Simulation summary

With DFT-r2SCAN, we obtain for Ga$_{2}$InLa [P4/mmm] an E_above_hull of 158 meV/atom, a cohesive energy per atom of 3.50 eV atom⁻¹, a DOS(E$_{F}$) of 0.47 per eV per atom, a band value of the electronic specific heat coefficient of 4.48 mJ/(mol K²) and a D$_{calc}$ of 6.88 g/cm^3.
Calculations on BeO [P4$_{2}$/mnm] with DFT-r2SCAN yield a lowest zone-center optical phonon frequency (negative if imaginary) of 186.8 cm-1, a mean linear expansion coefficient α at 300 K of 4.516 ppm/K, a linear thermal expansion coefficient perpendicular to the c axis at 300 K of 5.094 ppm/K, a c-axis coefficient of thermal expansion (CTE) at 300 K of 3.360 ppm/K, a Grüneisen parameter at 300 K of 0.926 and a heat capacity at constant pressure (300 K) of 26.16 J/(mol K). Experiment gives BeO (P63mc) a linear thermal expansion coefficient of 7.6 10⁻⁶/K (298 to 973 K, 100% BeO ceramic), a linear thermal expansion coefficient of 9.2 10⁻⁶/K (in the basal plane, 301 to 1145 K), a linear thermal expansion coefficient of 8.9 10⁻⁶/K (along c, 301 to 1405 K), a Grüneisen parameter of 1.19 (298 K) and a heat capacity of 25.76 J/(mol K) (300 K).
Calculations on Sr2Cu3AuSb4 [P-4m2] with DFT-r2SCAN yield an E_above_hull of 43 meV/atom, a cohesive energy per atom of 3.40 eV atom⁻¹, a DOS(E$_{F}$) of 0.32 per eV per atom, a band value of the electronic specific heat coefficient of 7.5 mJ/(mol K²), a D$_{calc}$ of 7.51 g/cm^3 and a DFT+SOC formation energy of -0.515 eV atom⁻¹.
With DFT-r2SCAN, we obtain for Y4Ni3Al16 [P4/mmm] an E_above_hull of 35 meV/atom, a cohesive energy per atom of 4.33 eV atom⁻¹, a DOS(E$_{F}$) of 0.23 per eV per atom, a band value of the electronic specific heat coefficient of 12.4 mJ/(mol K²) and a D$_{calc}$ of 3.98 g/cm^3.
Calculations on ordered Mg$_{0.5}$Cd$_{0.5}$S [Pna2$_{1}$] with DFT-r2SCAN yield a heat capacity C$_{v}$ at 50 K of 12.8 J/(mol K), a heat capacity C$_{v}$ at 100 K of 25.8 J/(mol K), a heat capacity C$_{v}$ at 200 K of 40.2 J/(mol K), a heat capacity C$_{v}$ at 298 K of 45.0 J/(mol K), a heat capacity C$_{v}$ at 600 K of 48.6 J/(mol K) and a heat capacity C$_{v}$ at 1000 K of 49.4 J/(mol K).
Calculations on CaV2O4 [P-1] with harmonic phonons (r²SCAN+U, with PBEsol+U's Born charges) yield a r2SCAN+U top-to-bottom frequency ratio of the first phonon gap (1 if gapless) of 1, a r2SCAN+U ZPE of 68.1 meV/atom, a S$_{vib}$ (298 K, r2SCAN+U) of 116.9 J/(mol K) and a r2SCAN+U harmonic constant-volume heat capacity at 298 K of 133.0 J/(mol K).
With DFT-r2SCAN, we obtain for PtRuTa$_{2}$ [C2/m] an E_above_hull of 71 meV/atom, a cohesive energy per atom of 7.46 eV atom⁻¹, a DOS(E$_{F}$) of 0.69 per eV per atom, a band value of the electronic specific heat coefficient of 6.44 mJ/(mol K²), a D$_{calc}$ of 17.01 g/cm^3 and a DFT+SOC formation energy of -0.493 eV atom⁻¹.
Calculations on As$_{2}$Sr$_{3}$ [Pnma] with r²SCAN+rVV10 yield an entropy of lattice vibrations at 50 K of 29.5 J/(mol K), an entropy of lattice vibrations at 100 K of 84.5 J/(mol K), an entropy of lattice vibrations at 200 K of 160.5 J/(mol K), an entropy of lattice vibrations at 298 K of 208.5 J/(mol K), an entropy of lattice vibrations at 600 K of 294.0 J/(mol K) and an entropy of lattice vibrations at 1000 K of 357.5 J/(mol K).
With DFT-r2SCAN, we obtain for AuCa$_{3}$Zn [C2/m] an E_above_hull of 68 meV/atom, a cohesive energy per atom of 2.66 eV atom⁻¹, a DOS(E$_{F}$) of 0.68 per eV per atom, a band value of the electronic specific heat coefficient of 8.05 mJ/(mol K²), a D$_{calc}$ of 4.33 g/cm^3 and a DFT+SOC formation energy of -0.434 eV atom⁻¹.
Calculations on Ni$_{9}$Si$_{2}$Zn [P4/mmm] with DFT-r2SCAN yield an E_above_hull of 9 meV/atom, a cohesive energy per atom of 4.72 eV atom⁻¹, a DOS(E$_{F}$) of 0.60 per eV per atom, a band value of the electronic specific heat coefficient of 17.0 mJ/(mol K²) and a D$_{calc}$ of 8.47 g/cm^3.
With DFT-PBEsol, we obtain for Al$_{5}$Mo [P6$_{3}$22] an entropy at 298.15 K of 138.06 J/(mol K).
Calculations on AgCo$_{3}$NbNi [R3m] ((0001) biaxial strain, ε = +0.75%) with PBEsol+DMFT yield a Sommerfeld coefficient of 43.506 mJ/(mol K²).
Calculations on AuSn alloyed with Fe at 2 of 10 Au positions and In at 1 of 10 Sn positions with DFT-r2SCAN yield a relative formation volume of 0.401 %, an energy of formation ΔE$_{f}$ of -0.136 eV/atom and an energy above competing phases of 0.041 eV/atom.
Calculations on BiK$_{2}$O$_{3}$ [C2/m] with DFT-r2SCAN yield an E_above_hull of 44 meV/atom, a cohesive energy per atom of 3.49 eV atom⁻¹, a DOS(E$_{F}$) of 0.07 per eV per atom, a band value of the electronic specific heat coefficient of 0.96 mJ/(mol K²), a D$_{calc}$ of 5.39 g/cm^3 and a DFT+SOC formation energy of -1.332 eV atom⁻¹.
Calculations on MoSe$_{4}$Ti [P-6m2] with PBEsol+DMFT yield a Sommerfeld coefficient of 2.484 mJ/(mol K²).
Calculations on the PdSb$_{2}$ phase with DFT-r2SCAN yield a relative formation volume of -11.15 %, an energy of formation ΔE$_{f}$ of -100.95 kJ/mol and an energy above competing phases of -16.77 kJ/mol.
With r²SCAN+rVV10, we obtain for In$_{4}$Se$_{8}$Sn [R3m] a heat capacity C$_{v}$ at 50 K of 130 J/(mol K), a heat capacity C$_{v}$ at 100 K of 239 J/(mol K), a heat capacity C$_{v}$ at 200 K of 298 J/(mol K), a heat capacity C$_{v}$ at 298 K of 312 J/(mol K), a heat capacity C$_{v}$ at 600 K of 321 J/(mol K) and a heat capacity C$_{v}$ at 1000 K of 324 J/(mol K).
With PBEsol+DMFT, we obtain for B$_{2}$CuLa$_{2}$N$_{2}$Rh [P-4m2] a Sommerfeld coefficient of 7.208 mJ/(mol K²).
Calculations on Al$_{2}$BiP [I-42d] with DFT-PBEsol yield a lowest zone-center optical phonon frequency (negative if imaginary) of 55.89 cm-1, a mean linear expansion coefficient α at 300 K of 3.176 ppm/K, a Grüneisen parameter at 300 K of 0.410, a heat capacity at constant pressure (300 K) of 88.40 J/(mol K) and an entropy at 298.15 K of 121.68 J/(mol K).
With r²SCAN+rVV10, we obtain for As$_{2}$Te$_{5}$ [C2/m] an entropy of lattice vibrations at 50 K of 70.0 J/(mol K), an entropy of lattice vibrations at 100 K of 153.3 J/(mol K), an entropy of lattice vibrations at 200 K of 261.8 J/(mol K), an entropy of lattice vibrations at 298 K of 328.3 J/(mol K), an entropy of lattice vibrations at 600 K of 448.7 J/(mol K) and an entropy of lattice vibrations at 1000 K of 537.6 J/(mol K).
Calculations on La2MgP2 [P4/mbm] with DFT-r2SCAN yield an E_above_hull of 123 meV/atom, a cohesive energy per atom of 4.60 eV atom⁻¹, a DOS(E$_{F}$) of 0.12 per eV per atom, a band value of the electronic specific heat coefficient of 1.45 mJ/(mol K²) and a D$_{calc}$ of 4.95 g/cm^3.
Calculations on Ti [P6/mmm] with PBEsol+DMFT yield a Sommerfeld coefficient of 2.300 mJ/(mol K²). As measured, Ti (hcp, P63/mmc) has a Sommerfeld coefficient of 3.35 mJ/(mol K²) (specific heat).
Calculations on ZnGeF6 [P-31c] with DFT-r2SCAN yield an entropy of lattice vibrations at 50 K of 11.2 J/(mol K), an entropy of lattice vibrations at 100 K of 42.4 J/(mol K), an entropy of lattice vibrations at 200 K of 112.8 J/(mol K), an entropy of lattice vibrations at 298 K of 171.2 J/(mol K), an entropy of lattice vibrations at 600 K of 294.4 J/(mol K) and an entropy of lattice vibrations at 1000 K of 392.8 J/(mol K).
Calculations on HfTa2N4 [Cmcm] with DFT-r2SCAN yield an E_above_hull of 59 meV/atom, a cohesive energy per atom of 7.36 eV atom⁻¹, a DOS(E$_{F}$) of 0.36 per eV per atom, a band value of the electronic specific heat coefficient of 5.88 mJ/(mol K²), a D$_{calc}$ of 12.76 g/cm^3 and a DFT+SOC formation energy of -1.433 eV atom⁻¹.